Calculated properties

monoclinic TlAg2CaCl8 (space group P2/m) / r²SCAN+rVV10 / E_f: -1.25 eV atom⁻¹
CsHgAsCl6 (space group P312) / r²SCAN+rVV10 / E_f: -1.15 eV atom⁻¹
monoclinic Al4(P2S6)3 (space group C2) / r²SCAN+rVV10 / E_f: -0.63 eV atom⁻¹
orthorhombic PuOsB4 (space group Pbam) / r2SCAN / E_f: -0.56 eV atom⁻¹
tetragonal Nb2Co2GaAs (space group I-42d) / PBEsol / E_f: -0.52 eV atom⁻¹
rhombohedral ordered PbCdS1.5Te0.5 (space group R3m) / PBEsol / E_f: -0.40 eV atom⁻¹
tetragonal Mg3Pt2Au (space group P4/mmm) / r2SCAN / E_f: -0.80 eV atom⁻¹
tetragonal SrAg2Zn4 (space group I4/mmm) / r2SCAN / E_f: -0.16 eV atom⁻¹
monoclinic RbSrPSe4 (space group P21/m) / r²SCAN+rVV10 / E_f: -1.19 eV atom⁻¹
monoclinic Al2TaC2 (space group C2/m), C2/m order / SCAN (remark: doubtful: it includes the strain energy of another functional's geometry) / E_f: -0.01 eV atom⁻¹
monoclinic Cs3U2O6(PO4) (space group C2/c) / r2SCAN / E_f: -2.90 eV atom⁻¹
orthorhombic ZrMnSi2 (space group Immm) / PBEsol / E_f: -0.77 eV atom⁻¹
monoclinic LiTlCe2Br8 (space group P2/m) / r²SCAN+U / E_f: -1.89 eV atom⁻¹
monoclinic ordered La2PtPdAs1.5P0.5 (space group Cm), Cm order / r²SCAN-L (remark: doubtful: it includes the strain energy of another functional's geometry) / E_f: -1.36 eV atom⁻¹
rhombohedral Sm6OsO12 (space group R-3) / r2SCAN / E_f: -3.23 eV atom⁻¹
orthorhombic Sc2NiC4 (space group Ibam) / PBEsol / E_f: -0.30 eV atom⁻¹
YTc2 (space group P63/mmc) / r2SCAN / E_f: -0.17 eV atom⁻¹
orthorhombic Ta2Fe7 (space group Fmmm) / r2SCAN / E_f: -0.03 eV atom⁻¹
triclinic rhenium(V) bromide (ReBr5) (space group P-1) / r²SCAN+rVV10 / E_f: -0.36 eV atom⁻¹
tetragonal copper cadmium tin sulphide (Cu2CdSnS4) (space group I-4) / r²SCAN+rVV10 / E_f: -0.52 eV atom⁻¹
tetragonal Al9P (space group P4/mmm) / r2SCAN / E_f: 0.10 eV atom⁻¹
tetragonal Rb4IrF10 (space group I4/m) / r2SCAN / E_f: -2.27 eV atom⁻¹
rhombohedral Mg3Rh3As (space group R-3m) / r2SCAN / E_f: -0.53 eV atom⁻¹
orthorhombic Ru3CuAl4 (space group Pmmm) / r²SCAN+rVV10 (remark: doubtful: it includes the strain energy of another functional's geometry) / E_f: -0.69 eV atom⁻¹